Calculated properties

## orthorhombic AsCrSe3 [Pnma]
r2SCAN+rVV10 shifted to the HSE06 gap results
long-wavelength index of refraction: 3.50
ε_inf: 12.3
index of refraction at 589 nm: 4.21
birefringence in the long-wavelength limit: 0.202
Δn at 589 nm: 0.568
absorption threshold for vertical transitions at α = 1 μm⁻¹: 1.40 eV

## triclinic CoMgO7P2 [P-1]
r2SCAN+U shifted to the HSE06 gap results
long-wavelength index of refraction: 1.65
ε_inf: 2.73
index of refraction at 589 nm: 1.67
birefringence in the long-wavelength limit: 0.035
Δn at 589 nm: 0.037
νd: 67